the study of a defect (r2SCAN+rVV10, along one configuration coordinate) predicts that vanadium at the copper position in Cu2InAlTe4 (I-4) has a full width at half maximum of the defect emission at room temperature of 0.24 eV and a Huang-Rhys factor of the defect of 14.8.
the study of a defect (r2SCAN, along one configuration coordinate) gives the point defect Hg_Al in Ga2Al4O8(O2) (Pnnm) a full width at half maximum of the defect emission at room temperature of 0.98 eV and a Huang-Rhys factor of the defect of 18.6.
the study of a defect (r2SCAN, along one configuration coordinate) predicts that the point defect Cu_Al in yttrium aluminium monoclinic (YAM) has a full width at half maximum of the defect emission at room temperature of 0.70 eV and a Huang-Rhys factor of the defect of 16.0.
the study of a defect (r2SCAN+rVV10, along one configuration coordinate) predicts that the point defect Sn_Se in Ge4SeS3 (P-1) has a full width at half maximum of the defect emission at room temperature of 0.25 eV and a Huang-Rhys factor of the defect of 11.4.